Computed values

We ran r2SCAN on SrMg2In (P4/nmm) and found that its CIE L* is 87, its CIELAB red-green coordinate a* is -6, its CIE 1976 b* coordinate is 2 and its CIELAB chroma C* is 6.

We ran r2SCAN on ThCr2Si2-type Ir2Si2Tb and found that its CIE L* is 74, its CIELAB red-green coordinate a* is 4 and its CIE 1976 b* coordinate is 3.

When NdAuSb2 (P4/nmm) is calculated with r²SCAN+rVV10, the CIE L* is 79, the CIELAB red-green coordinate a* is -1, the CIE 1976 b* coordinate is -1 and the CIELAB chroma C* is 1.

When Ga6IrY (P4/mmm) is calculated with r2SCAN, the CIE L* is 81, the CIELAB red-green coordinate a* is -1, the CIE 1976 b* coordinate is 3 and the CIELAB chroma C* is 4.

We ran r2SCAN on Hf5MoN6 (C2/m) and found that its CIE L* is 87, its CIELAB red-green coordinate a* is 0.00, its CIE 1976 b* coordinate is 3 and its CIELAB chroma C* is 3.

We ran r2SCAN on FeCoAlB2 (Amm2) and found that its CIE L* is 70, its CIELAB red-green coordinate a* is 4, its CIE 1976 b* coordinate is 1 and its CIELAB chroma C* is 4.

When BaLa4Se5 (C2/m) is calculated with r²SCAN+rVV10, the CIE L* is 52, the CIELAB red-green coordinate a* is -7, the CIE 1976 b* coordinate is 24 and the CIELAB chroma C* is 25.

We ran r2SCAN on ZrNi4Zn3 (Pmma) and found that its CIE L* is 78, its CIELAB red-green coordinate a* is -1, its CIE 1976 b* coordinate is 3 and its CIELAB chroma C* is 3.

We ran r2SCAN on BaSrCuGeSi2 (Fmmm) and found that its CIE L* is 71, its CIELAB red-green coordinate a* is -4, its CIE 1976 b* coordinate is 1 and its CIELAB chroma C* is 4.

We ran r2SCAN on Ru2TaSn (I4/mmm) and found that its CIE L* is 76, its CIELAB red-green coordinate a* is -1, its CIE 1976 b* coordinate is -6 and its CIELAB chroma C* is 6.

We ran r2SCAN on AuHf2Pt9 (P4/mmm) and found that its CIE L* is 84, its CIELAB red-green coordinate a* is -5, its CIE 1976 b* coordinate is 4 and its CIELAB chroma C* is 7.

We ran r2SCAN on Ga6RuSr (P4/mmm) and found that its CIE L* is 78, its CIELAB red-green coordinate a* is 4, its CIE 1976 b* coordinate is 4 and its CIELAB chroma C* is 6.

We ran r2SCAN on CaPd4In6 (P-6m2) and found that its CIE L* is 87, its CIELAB red-green coordinate a* is -2, its CIE 1976 b* coordinate is 12 and its CIELAB chroma C* is 12.

We ran r2SCAN on IrZn3 (P6_3/mmc) and found that its CIE L* is 81, its CIELAB red-green coordinate a* is -3, its CIE 1976 b* coordinate is 7 and its CIELAB chroma C* is 7.

We ran r2SCAN on Ga4La2MgNi3 (P-4m2) and found that its CIE L* is 78, its CIELAB red-green coordinate a* is 6, its CIE 1976 b* coordinate is 4 and its CIELAB chroma C* is 7.

We ran r2SCAN on Au8MgPd6 (R-3) and found that its CIE L* is 80, its CIELAB red-green coordinate a* is 0.00, its CIE 1976 b* coordinate is 1 and its CIELAB chroma C* is 1.